r²SCAN gives trigonal PuCm2O6 (space group P-3m1, No. 164) (remark: One compound that might be among its lowest competing phases, Pu9CmO20 (structure by analogy, space group P-1, with 30 atoms in its primitive cell), went uncalculated, so the energy above the hull may be too low) an energy above hull (E_hull) of 0.0 meV atom⁻¹.
r2SCAN+rVV10 predicts that AgHBr3 (space group P-1) has an energy above hull (E_hull) of 41 meV atom⁻¹, a cohesion energy of 2.24 eV/atom and a volumetric mass density of 4.75 g/cc.